Computed values

Within DFT (r2SCAN), beta-Li2BeSiO4 (remark: signs depend on the cell's orientation) is found to have a piezoelectric coefficient e11 of 0.73 C m⁻², a piezoelectric coefficient e12 of -0.31 C m⁻², a piezoelectric coefficient e13 of -0.43 C m⁻², a piezoelectric coefficient e15 of 0.14 C m⁻², a piezoelectric coefficient e24 of -0.14 C m⁻² and a piezoelectric coefficient e26 of -0.25 C m⁻².

Within hybrid DFT (HSE06), the H_i defect in Sc2TeSe2 [Immm, No. 71] is found to have a trap level E_t − E_v (-/+) of 1.15 eV and a trap depth E_c − E_t (-/+) of 0.19 eV.

Within HSEsol, sillenite-type Bi12GeO20 is found to have a compression modulus of 66 GPa. Experiment gives it a bulk modulus of 63.3 GPa.

The (100) surface of Mg(NH3)(H5BN)2 [P21/c] (ending in half a plane of H over half a plane of H, N, half a plane of H and B, from the bulk band edges) was studied in r²SCAN+rVV10, where its surface electron affinity χ equals -0.23 eV.